Computed values

ordered Mg₀.₅Cd₀.₅SnAs₂ (I4̄), positive charge carriers (holes); HSE06 + SOC; thermopower S with 1e+18 carriers/cm³ at 300 K 435 uV/K; thermopower S with 1e+19 carriers/cm³ at 300 K 253 uV/K; thermopower S with 1e+20 carriers/cm³ at 300 K 112 uV/K; thermopower S with 1e+21 carriers/cm³ at 300 K 42 uV/K
glassy Ti-Ta-Sc-Zr-O (cation ratio Ti:Ta:Sc:Zr = 62:23:10:5); r²SCAN+rVV10 (remark: a learned potential made the glass; this method failed its lab check; its conductivities tend to be low); Allen–Feldman (AF) thermal conductivity at T = 300 K 0.973 W/mK; thermal diffusivity a (T = 300 K) 0.388 mm²/s
cobalt arsenide Co₂As (I4/mmm); HSEsol; computed electronic band gap 0.00 eV
Fd-3m MgCu2(110) on Cmce Ga(111); r²SCAN+rVV10; work of separation per unit area 2.54 J/m^2; shortest film–substrate distance 2.41 Å; contact potential V_c -0.17 eV